Simulation summary

Zr$_{2}$Fe$_{3}$W (space group R-3m) by HSE06 (remark: another spin order may be lower) → total magnetic moment per formula unit 6.01 μB
TaTiV$_{2}$O$_{8}$ (space group Cm) by HSE06 (remark: another spin order may be lower) → magnetic moment per formula unit 3.0 μB
Co3PtPd (space group R3m) by PBEsol (remark: another spin order may be lower) → total magnetization 5.92 μB per formula unit
OsIr$_{7}$Al$_{8}$ (space group Pm-3m) by r2SCAN → magnetic moment per formula unit 0.00 μB
Ba$_{4}$NiSbO$_{8}$ (space group Cmmm) by PBEsol (remark: other calculations of this phase find no net moment) → net magnetic moment 0.98 μB/formula unit
TlY$_{2}$Cl$_{7}$ (space group R3) by HSE06 → total spin moment per formula unit 0.00 μB
VCu$_{3}$ (space group Pm-3m) by LDA (remark: another spin order may be lower) → total magnetization 2.82 μB per formula unit
wurtzite magnesium telluride by r2SCAN → magnetic moment per formula unit 0.00 μB